Lu2V2O7 (space group P1); r²SCAN+U; magnetic moment 2.00 μB per formula unit
ErPt₃Si (space group P4mm); DFT (PBE) (remark: 4f moments left out); total spin moment 0.00 μB/formula unit
PbPdO₂ (lead palladium oxide) (space group Imma); rev-vdW-DF2; total magnetic moment 0.00 μB/formula unit
K₄ZnP₂ (space group R3̄m); DFT (r2SCAN); magnetic moment 0.00 μB/formula unit
ZnCoP₂S₆ (space group P2₁); r²SCAN+rVV10; net magnetisation per formula unit 0.00 Bohr magnetons
Mg₂₇Cd₈SnTe₃₆ (space group Pm); HSEsol; magnetic moment 0.00 μB/formula unit
ZnInAsTe (space group Pca2₁); DFT (r2SCAN); magnetic moment 0.00 μB/formula unit
Na3NpO4 (space group Fmmm); sX-LDA (remark: other calculations of this phase find no net moment); net moment per formula unit 2.0 μB
Cs8HgTl4In6 (space group R3c); r²SCAN+rVV10; magnetic moment 0.00 μB per formula unit
CoNi₅In₂ (space group I4/mmm); DFT (PBEsol) (remark: another spin order may be lower); total magnetic moment per formula unit 2.63 μB
Ba₂MnScO₅ (space group Pmc2₁); r²SCAN+U; net magnetic moment 0.00 μB per formula unit
SnWO₄ (tin tungstate) (space group I4₁md); r²SCAN+U; M_tot 2.00 μB per formula unit